compound  symmetry  functional  remark  result
NaAl₂TaN₄  R3̄m  r2SCAN+rVV10  -  total magnetic moment per formula unit 0.00 μB
orthorhombic tungsten(IV) telluride  -  SCAN  -  net moment per formula unit 0.00 μB
bismuth iron oxide  R3m  PBEsol  other calculations of this phase find no net moment  net moment 3.23 μB/formula unit
CuMnI₃  C222₁  r2SCAN+rVV10  -  magnetic moment per formula unit 0.00 μB
AgAl₂  I4/mcm  r2SCAN  -  total spin moment per formula unit 0.00 μB
W₂Be₁₀C₇  P3̄m1  r2SCAN+rVV10  -  magnetic moment 0.00 μB/formula unit
FeTaSe4  Cmmm  r2SCAN+rVV10  not the ground state  net magnetic moment 3.51 μB/formula unit
ThPtSn  F4̄3m  PBEsol  -  net magnetic moment 0.00 μB/formula unit
Sc7Ge2B10Bi  P3m1  r2SCAN  -  magnetic moment 0.00 μB/formula unit
CeAg₃As₂  P3̄m1  PBEsol  another spin order may be lower  net magnetic moment 0.92 μB/formula unit
FeCo₇  P4/mmm  r2SCAN  -  net magnetic moment 16.22 μB per formula unit
MnAs₂O₆  P3̄1m  PBE+U  other calculations of this phase find no net moment  magnetic moment 5.00 μB per formula unit
Ni₂PdSe₄  Fd3̄m  r2SCAN  -  magnetic moment per formula unit 0.43 μB
CeP5  P21/m  r2SCAN  -  magnetic moment 0.00 μB per formula unit
Sc₆Rh₃₀Ge₁₉  Pm  r2SCAN  -  net magnetic moment 0.00 μB per formula unit
Ta2Ni8Cu2Zn5Al3  P4mm  r2SCAN  -  net moment 0.00 μB/formula unit
CsTiI₃  P6₃/mmc  PBEsol  other calculations of this phase find no net moment  total spin moment 1.40 μB/formula unit
ThRu₂GeP  I4mm  r2SCAN  -  magnetic moment per formula unit 0.00 μB
La₂InBi₄  P4̄m2  r2SCAN+rVV10  -  total spin moment 0.00 μB per formula unit
CaAg₂Se₂  P3̄m1  r2SCAN  -  total magnetic moment per formula unit 0.00 μB
Nd2O3  P-3m1  HSE06  other calculations of this phase find no net moment  total magnetic moment per formula unit 6.0 μ_B
PbSnPoTe  R3m  r2SCAN+rVV10  -  magnetic moment per formula unit 0.00 μB
marcasite ruthenium diphosphide  -  r2SCAN  -  magnetic moment 0.00 μB/formula unit
Ti₈Si₁₆O₄₇Se  P1  r2SCANh  -  net magnetic moment 0.00 μB/formula unit
Ag₆TcF₁₂  R3̄  r2SCAN  -  magnetic moment 1.00 μB per formula unit
PdPt₂Bi₂Te₂  R3m  r2SCAN+rVV10  -  net magnetic moment 0.00 μB/formula unit
FeTi₃TaO₁₀  Imma  r2SCAN+U  -  total magnetic moment 0.00 μB/formula unit
GaTiV2N2  P63/mmc  r2SCAN  -  magnetic moment 0.00 μB per formula unit
BaIn₂Sb₄  Pnma  HSE06  -  magnetic moment per formula unit 0.00 μB
Ba₂VO₄  I4/mmm  optB86b-vdW  other calculations of this phase find no net moment  total spin moment 0.78 μB per formula unit
Fe₂Co₂PtNi  P4/mmm  HLE17  another spin order may be lower  magnetic moment 10.33 μB per formula unit
Cs₂SCl₆  Fm3̄m  r2SCAN+rVV10  -  total spin moment 0.00 μB per formula unit